SrPdIn6 (P4/mmm) | r²SCAN+rVV10 | unit cell volume (Z = 1): 204.4 Å³
LiLuPt2Be8 (R3m) | DFT (r2SCAN) | unit cell volume (hexagonal axes, 36 atoms): 380.5 Å³
GaInAsSb (Pmm2) | PET-OMAD-S (machine-learned potential) | unit cell volume: 113.5 Å³ | number of formula units Z: 1
CrCsF4 (P-62m) | r²SCAN+U | unit cell volume: 310.3 Å³ | number of formula units Z: 3
cubic Laves phase Rh2Y | DFT-PBEsol | unit cell volume: 412.1 Å³ | number of atoms in the cell: 24
AlGaNP (R3m) | PET-OMat-S (machine-learned potential) | unit cell volume (hexagonal axes, Z = 3): 185.4 Å³ | volume per atom: 15.45 Å³
ZnBeTe2 (Pmn2_1) | DFT-PBEsol | unit cell volume (8 atoms): 199.0 Å³
TiKCl2F2 (Cmmm) | r²SCAN+U | unit cell volume: 256.8 Å³ | number of atoms in the cell: 12
GeSb4Se7 (P-3m1) | rev-vdW-DF2 | unit cell volume: 315.1 Å³ | number of atoms in the cell: 12
CdLaZnIn2 (I4mm) | DFT (r2SCAN) | unit cell volume (10 atoms): 242.8 Å³ | volume per atom: 24.28 Å³
MgCa4SrO6 (C2/m) | SevenNet-0+D3(BJ) (machine-learned potential) | unit cell volume: 325.5 Å³ | number of atoms in the cell: 24 | volume per atom: 13.56 Å³
GaIrTiMg (F-43m) | TM | unit cell volume (16 atoms): 236.4 Å³